Simulation summary

crystal	symmetry	theory	heat of formation [eV/atom]
SrW2Si2C	P4/mmm	DFT-r2SCAN	-0.23
SrSF	C2/m	DFT-r2SCAN	-2.93
GeSnS₃Te	P3m1	HSE06+D3(BJ)	-0.27
Rb₂MgHg₂Se₄	C2/m	r2SCAN+rVV10	-0.92